Calculated properties

We ran PBEsol+DMFT on Rh<sub>2</sub>PtIn (space group I4/mmm) and found that its electronic specific heat coefficient is 18.312 mJ/(mol K²). When RuNi<sub>2</sub>Al<sub>3</sub> (space group P4/mmm) is calculated with r2SCAN, the S_298.15 is 145.92 J/(mol K). When Ca2La3Ge3 (space group P63/mcm) is calculated with r2SCAN, the E_above_hull is 0.0 meV/atom, the density of states at the Fermi energy is 0.11 per eV per atom, the Sommerfeld constant without mass enhancement is 2.16 mJ/(mol K²) and the crystallographic density D<sub>x</sub> is 5.05 g/cc. When YZn<sub>12</sub> (space group I4/mmm) (element: Y) is calculated with a learned potential, harmonic, at constant volume, without any electrons' part, on a structure that the potential relaxed and DFT didn't, the MLIP harmonic C<sub>V</sub>(298 K) is 312 J/(mol K). When the (001) surface of TiMoSi (space group Pnma) (16.1 Å film) is calculated with PBEsol+DMFT, the electronic specific heat coefficient is 5.805 mJ/(mol K²). When HoNi10Si2 (space group P4/nmm, #129) is calculated with r2SCAN, the E_above_hull is 11 meV/atom, the density of states at the Fermi energy is 0.74 per eV per atom, the Sommerfeld constant without mass enhancement is 22.8 mJ/(mol K²), the crystallographic density D<sub>x</sub> is 8.88 g/cc and the total magnetization excluding 4f moments is 0.00 μB per formula unit. We ran r2SCAN on Zr5Ge3 (space group P63/mcm) and found that its S<sub>vib</sub> at 50 K is 16.8 J/(mol K), its S<sub>vib</sub> at 100 K is 76.0 J/(mol K), its S<sub>vib</sub> at 200 K is 181.6 J/(mol K), its S<sub>vib</sub> at 298 K is 253.6 J/(mol K), its S<sub>vib</sub> at 600 K is 388.8 J/(mol K) and its S<sub>vib</sub> at 1000 K is 489.6 J/(mol K). When Sc3AlN (space group Pm-3m) is calculated with PBEsol, the lowest optical phonon frequency at Γ (imaginary shown as negative) is 222.4 1/cm, the mean linear expansion coefficient α at 300 K is 7.704 10⁻⁶/K, the mode-averaged Grüneisen parameter at T = 300 K is 1.264, the constant-pressure heat capacity at 300 K is 108.70 J/(mol K) and the S_298.15 is 111.50 J/(mol K). We ran r2SCAN+rVV10 on Ba5LaTe6 (space group C2/m) and found that its E_above_hull is 20 meV/atom, its atomization energy per atom is 4.58 eV per atom, its density of states at the Fermi energy is 0.27 per eV per atom, its Sommerfeld constant without mass enhancement is 7.6 mJ/(mol K²), its crystallographic density D<sub>x</sub> is 5.37 g/cc and its formation energy with SOC is -2.042 eV per atom. When ordered W<sub>0.5</sub>Mo<sub>0.5</sub>Ru (space group Pmmm) is calculated with PET-OMAD-S (machine-learned potential), the lowest optical phonon frequency at Γ (imaginary shown as negative) is 80.78 1/cm, the mean linear expansion coefficient α at 300 K is 8.389 10⁻⁶/K, the mode-averaged Grüneisen parameter at T = 300 K is 2.775, the constant-pressure heat capacity at 300 K is 48.60 J/(mol K) and the S_298.15 is 70.30 J/(mol K). When CoNiRh4 (space group C2/m) is calculated with r2SCAN, the E_above_hull is 58 meV/atom, the atomization energy per atom is 5.14 eV per atom, the density of states at the Fermi energy is 1.28 per eV per atom, the Sommerfeld constant without mass enhancement is 18.12 mJ/(mol K²) and the crystallographic density D<sub>x</sub> is 11.32 g/cc. When ordered HgTe<sub>0.25</sub>S<sub>0.75</sub> (space group Pmn2<sub>1</sub>) is calculated with r2SCAN+rVV10, harmonic, the ω<sub>upper</sub>/ω<sub>lower</sub> of the lowest phonon gap (r2SCAN, 1 if none) is 1.27, the r2SCAN ZPE is 24.0 meV/atom and the vibrational entropy S<sub>vib</sub> at 298 K (r2SCAN) is 96.2 J/(mol K). When Hf<sub>2</sub>TiNi<sub>2</sub>Pd<sub>2</sub>As<sub>4</sub> (space group Pm) is calculated with r2SCAN, the E_above_hull is 28 meV/atom, the atomization energy per atom is 5.00 eV per atom, the density of states at the Fermi energy is 0.14 per eV per atom, the Sommerfeld constant without mass enhancement is 3.6 mJ/(mol K²), the crystallographic density D<sub>x</sub> is 9.58 g/cc and the formation energy with SOC is -0.782 eV per atom. When ordered Ta<sub>0.5</sub>Nb<sub>0.5</sub>SiN<sub>3</sub> (space group C2/c) is calculated with PET-MAD, harmonic, on a structure that the potential relaxed and DFT didn't, the edge ratio ν<sub>high</sub>/ν<sub>low</sub> of the lowest-lying vibrational band gap predicted by an ML potential (1 for a gapless spectrum) is 1.03, the zero-point vibrational energy (ZPVE) from a machine-learning interatomic potential is 92.5 meV/atom and the S<sub>vib</sub> (298 K, MLIP) is 70.5 J/(mol K). We ran r2SCAN on Y<sub>5</sub>Ru<sub>19</sub>P<sub>12</sub> (space group P-62m) and found that its E_above_hull is 0.0 meV/atom, its atomization energy per atom is 5.96 eV per atom, its density of states at the Fermi energy is 0.42 per eV per atom, its Sommerfeld constant without mass enhancement is 35.6 mJ/(mol K²) and its crystallographic density D<sub>x</sub> is 8.54 g/cc. When Zr2TiAl (space group Fm-3m) is calculated with r2SCAN, the S<sub>vib</sub> at 50 K is 11.6 J/(mol K), the S<sub>vib</sub> at 100 K is 42.0 J/(mol K), the S<sub>vib</sub> at 200 K is 94.4 J/(mol K), the S<sub>vib</sub> at 298 K is 130.4 J/(mol K), the S<sub>vib</sub> at 600 K is 198.0 J/(mol K) and the S<sub>vib</sub> at 1000 K is 248.4 J/(mol K). We ran r2SCAN on Sm<sub>4</sub>O<sub>4</sub>Se<sub>3</sub> (space group Amm2) and found that its S<sub>vib</sub> at 50 K is 35 J/(mol K), its S<sub>vib</sub> at 100 K is 108 J/(mol K), its S<sub>vib</sub> at 200 K is 231 J/(mol K), its S<sub>vib</sub> at 298 K is 321 J/(mol K), its S<sub>vib</sub> at 600 K is 499 J/(mol K) and its S<sub>vib</sub> at 1000 K is 636 J/(mol K). When Li<sub>3</sub>Sc<sub>3</sub>SnGe<sub>2</sub> (space group P-62m) is calculated with r2SCAN, the E_above_hull is 0.0 meV/atom, the atomization energy per atom is 3.81 eV per atom, the density of states at the Fermi energy is 0.12 per eV per atom, the Sommerfeld constant without mass enhancement is 2.52 mJ/(mol K²), the crystallographic density D<sub>x</sub> is 4.24 g/cc and the formation energy with SOC is -0.717 eV per atom. When In5Ga2Bi2 (space group Cmce) is calculated with r2SCAN+rVV10, the E_above_hull is 70 meV/atom, the atomization energy per atom is 2.66 eV per atom, the density of states at the Fermi energy is 0.46 per eV per atom, the Sommerfeld constant without mass enhancement is 9.90 mJ/(mol K²), the crystallographic density D<sub>x</sub> is 8.03 g/cc and the formation energy with SOC is 0.046 eV per atom. When Ca<sub>6</sub>CuZn<sub>2</sub> (space group Immm) is calculated with r2SCAN, the E_above_hull is 74 meV/atom, the atomization energy per atom is 2.22 eV per atom, the density of states at the Fermi energy is 0.76 per eV per atom, the Sommerfeld constant without mass enhancement is 16.11 mJ/(mol K²) and the crystallographic density D<sub>x</sub> is 2.63 g/cc. When Ti<sub>4</sub>N<sub>3</sub> (space group R-3m) is calculated with r2SCAN, the E_above_hull is 21 meV/atom, the atomization energy per atom is 6.48 eV per atom, the density of states at the Fermi energy is 0.50 per eV per atom, the Sommerfeld constant without mass enhancement is 8.19 mJ/(mol K²) and the crystallographic density D<sub>x</sub> is 5.19 g/cc. When ordered In<sub>0.75</sub>Ga<sub>0.25</sub>N (space group P-43m) is calculated with PET-OMAD-S (machine-learned potential), the mean linear expansion coefficient α at 300 K is 4.016 10⁻⁶/K, the mode-averaged Grüneisen parameter at T = 300 K is 0.764, the constant-pressure heat capacity at 300 K is 38.66 J/(mol K) and the S_298.15 is 43.22 J/(mol K). We ran r2SCAN on MgTiCu<sub>4</sub>Al<sub>2</sub> (space group P4/mmm) and found that its E_above_hull is 28 meV/atom, its atomization energy per atom is 3.91 eV per atom, its density of states at the Fermi energy is 0.26 per eV per atom, its Sommerfeld constant without mass enhancement is 4.88 mJ/(mol K²) and its crystallographic density D<sub>x</sub> is 5.80 g/cc. We ran r2SCAN on skutterudite BaPt<sub>4</sub>Ge<sub>12</sub> and found that its S<sub>vib</sub> at 50 K is 80 J/(mol K), its S<sub>vib</sub> at 100 K is 241 J/(mol K), its S<sub>vib</sub> at 200 K is 486 J/(mol K), its S<sub>vib</sub> at 298 K is 644 J/(mol K), its S<sub>vib</sub> at 600 K is 935 J/(mol K) and its S<sub>vib</sub> at 1000 K is 1149 J/(mol K). When RbMg<sub>4</sub>Sb<sub>3</sub> (space group P4/mmm) is calculated with r2SCAN+rVV10, the heat capacity C<sub>v</sub> at 50 K is 77.6 J/(mol K), the heat capacity C<sub>v</sub> at 100 K is 135.2 J/(mol K), the heat capacity C<sub>v</sub> at 200 K is 177.6 J/(mol K), the heat capacity C<sub>v</sub> at 298 K is 188.8 J/(mol K), the heat capacity C<sub>v</sub> at 600 K is 196.8 J/(mol K) and the heat capacity C<sub>v</sub> at 1000 K is 198.4 J/(mol K). When BaPd<sub>2</sub>O<sub>3</sub> (space group I4<sub>1</sub>/amd) is calculated with r2SCAN, the heat capacity C<sub>v</sub> at 50 K is 34.8 J/(mol K), the heat capacity C<sub>v</sub> at 100 K is 66.0 J/(mol K), the heat capacity C<sub>v</sub> at 200 K is 102.0 J/(mol K), the heat capacity C<sub>v</sub> at 298 K is 121.2 J/(mol K), the heat capacity C<sub>v</sub> at 600 K is 141.0 J/(mol K) and the heat capacity C<sub>v</sub> at 1000 K is 146.4 J/(mol K). When TiP (space group I4<sub>1</sub>md) is calculated with PBEsol+DMFT, the electronic specific heat coefficient is 6.576 mJ/(mol K²). We ran r2SCAN on Ca<sub>2</sub>BiF<sub>2</sub> (space group I4/mmm) and found that its E_above_hull is 0.0 meV/atom, its atomization energy per atom is 4.58 eV per atom, its density of states at the Fermi energy is 0.12 per eV per atom, its Sommerfeld constant without mass enhancement is 1.40 mJ/(mol K²), its crystallographic density D<sub>x</sub> is 5.36 g/cc and its formation energy with SOC is -2.939 eV per atom. We ran r2SCAN on LaCu<sub>5</sub>Au<sub>7</sub> (space group Imm2) and found that its E_above_hull is 14 meV/atom, its atomization energy per atom is 3.92 eV per atom, its density of states at the Fermi energy is 0.30 per eV per atom, its Sommerfeld constant without mass enhancement is 9.1 mJ/(mol K²), its crystallographic density D<sub>x</sub> is 14.16 g/cc and its formation energy with SOC is -0.282 eV per atom. We ran r2SCAN on Ag<sub>4</sub>GaSn (space group Imma) and found that its E_above_hull is 63 meV/atom, its atomization energy per atom is 2.88 eV per atom, its density of states at the Fermi energy is 0.29 per eV per atom, its Sommerfeld constant without mass enhancement is 4.08 mJ/(mol K²), its crystallographic density D<sub>x</sub> is 9.15 g/cc and its formation energy with SOC is 0.053 eV per atom. When amorphous Si90H10 at 2.382 g/cm³ is calculated with r2SCAN+rVV10 (remark: a learned potential made the glass), the phonon contribution to the entropy at 300 K is 2.32 k_B per atom and the E<sub>ZPE</sub> is 73.3 meV/atom. When the Pt<sub>5</sub>Ni<sub>4</sub>Cu(110) surface (space group P4/mmm) (3.8 Å thick layer) is calculated with PBEsol+DMFT, the electronic specific heat coefficient is 115.6 mJ/(mol K²).